Computed values

| Formula | Space group | Theory | Result |
|---|---|---|---|
| Nb3Ru2Au | P4/mmm | DFT-r2SCAN | average Bader charge of Nb 1.10 e; average Bader charge of Ru -1.13 e; average Bader charge of Au -1.03 e |
| Bi₂CaO₈Te | Cmmm | DFT-r2SCAN | average Bader charge of Ca 1.63 e; average Bader charge of Bi 2.29 e; average Bader charge of Te 3.39 e; average Bader charge of O -1.20 e |
| BaHfSe₃ | P1̄ | r2SCAN+rVV10 | average Bader charge of Ba 1.53 e; average Bader charge of Hf 2.05 e; average Bader charge of Se -1.19 e |
| Cr₃RbS₅ | C2/m | DFT-r2SCAN | average Bader charge of Rb 0.82 e; average Bader charge of Cr 1.40 e; average Bader charge of S -1.01 e |
| S₂TeZr | P2₁/m | r2SCAN+rVV10 | average Bader charge of Zr 2.04 e; average Bader charge of Te -0.03 e; average Bader charge of S -1.01 e |
| V3Ni20B6 | Fm-3m | DFT-r2SCAN | average Bader charge of V 1.23 e; average Bader charge of Ni -0.10 e; average Bader charge of B -0.29 e |
| Pd₂PtY₃ | P2₁/m | DFT-r2SCAN | average Bader charge of Y 1.68 e; average Bader charge of Pd -1.54 e; average Bader charge of Pt -1.95 e |
| BaMgAlSn2 | I-4m2 | DFT-r2SCAN | average Bader charge of Ba 1.25 e; average Bader charge of Mg 1.50 e; average Bader charge of Al 0.52 e; average Bader charge of Sn -1.64 e |
| Hf2Ni2SnGe | Pm | DFT-r2SCAN | average Bader charge of Hf 1.64 e; average Bader charge of Ni -1.10 e; average Bader charge of Sn -0.39 e; average Bader charge of Ge -0.67 e |
| BrCd₂FO | C2/m | DFT-r2SCAN | average Bader charge of Cd 1.28 e; average Bader charge of O -1.21 e; average Bader charge of Br -0.57 e; average Bader charge of F -0.79 e |
| Bi₂Hf₄Ir | I4/mcm | DFT-r2SCAN | average Bader charge of Hf 1.21 e; average Bader charge of Ir -2.32 e; average Bader charge of Bi -1.27 e |
| Ta3Ru2Rh | P4/mmm | DFT-r2SCAN | average Bader charge of Ta 1.17 e; average Bader charge of Ru -1.19 e; average Bader charge of Rh -1.13 e |
| CsLiTe₃U | Cmcm | r2SCAN+rVV10 | average Bader charge of Cs 0.78 e; average Bader charge of Li 0.87 e; average Bader charge of U 1.78 e; average Bader charge of Te -1.14 e |
| AuBiGe | C2 | r2SCAN+rVV10 | average Bader charge of Au -0.53 e; average Bader charge of Ge 0.27 e; average Bader charge of Bi 0.26 e |
| LiPu₂Rb₃S₆ | C2/m | r2SCAN+rVV10 | average Bader charge of Rb 0.80 e; average Bader charge of Li 0.92 e; average Bader charge of Pu 1.98 e; average Bader charge of S -1.21 e |
| Bi3Te2S | P-3m1 | r2SCAN+rVV10 | average Bader charge of Bi 0.64 e; average Bader charge of Te -0.46 e; average Bader charge of S -1.00 e |
| Co₅Fe₂ | C2/m | DFT-r2SCAN | average Bader charge of Fe 0.26 e; average Bader charge of Co -0.10 e |
| Ce₃HfRb₃S₈ | R3̄m | r2SCAN+rVV10 | average Bader charge of Rb 0.81 e; average Bader charge of Ce 1.88 e; average Bader charge of Hf 2.28 e; average Bader charge of S -1.30 e |
| La2YPd2 | P4/mbm | DFT-r2SCAN | average Bader charge of La 1.20 e; average Bader charge of Y 0.87 e; average Bader charge of Pd -1.63 e |
| δ-Ga₃Ni₅ | - | DFT-r2SCAN | average Bader charge of Ni -0.22 e; average Bader charge of Ga 0.37 e |
| GeP₂Zr₄ | Cmcm | DFT-r2SCAN | average Bader charge of Zr 1.43 e; average Bader charge of Ge -1.81 e; average Bader charge of P -1.95 e |
| CuKSeTe₂Zr | Cmcm | r2SCAN+rVV10 | average Bader charge of K 0.80 e; average Bader charge of Cu 0.25 e; average Bader charge of Zr 1.87 e; average Bader charge of Te -0.93 e; average Bader charge of Se -1.05 e |
| Pt₄S₃Se | P4̄m2 | DFT-r2SCAN | average Bader charge of Pt 0.25 e; average Bader charge of Se -0.06 e; average Bader charge of S -0.31 e |
| Ba₂H₆NiO₆ | P2₁/c | r2SCAN+U | average Bader charge of Ba 1.63 e; average Bader charge of Ni 1.34 e; average Bader charge of O -1.30 e; average Bader charge of H 0.53 e |
| ScRuGe | Pnma | DFT-r2SCAN | average Bader charge of Sc 1.58 e; average Bader charge of Ru -1.07 e; average Bader charge of Ge -0.51 e |
| MgMoO₆Zr | P4₂nm | DFT-r2SCAN | average Bader charge of Mg 1.77 e; average Bader charge of Zr 2.70 e; average Bader charge of Mo 2.94 e; average Bader charge of O -1.24 e |
| Y5PdAu4 | P4/mmm | DFT-r2SCAN | average Bader charge of Y 1.72 e; average Bader charge of Pd -1.67 e; average Bader charge of Au -1.73 e |
| Fe₃GaMn | P2₁/m | DFT-r2SCAN | average Bader charge of Mn 0.30 e; average Bader charge of Fe -0.04 e; average Bader charge of Ga -0.19 e |
| LaAg8Sn3 | P3m1 | DFT-r2SCAN | average Bader charge of La 1.52 e; average Bader charge of Ag -0.20 e; average Bader charge of Sn 0.03 e |
| NiPd₂Ta | Pmmn | DFT-r2SCAN | average Bader charge of Ta 1.54 e; average Bader charge of Ni -0.27 e; average Bader charge of Pd -0.63 e |
| Br₆GeSn₂ | P3̄m1 | r2SCAN+rVV10 | average Bader charge of Sn 1.16 e; average Bader charge of Ge 1.02 e; average Bader charge of Br -0.56 e |
| Pd₉Sb₂Ta | P4/mmm | DFT-r2SCAN | average Bader charge of Ta 1.65 e; average Bader charge of Pd -0.30 e; average Bader charge of Sb 0.50 e |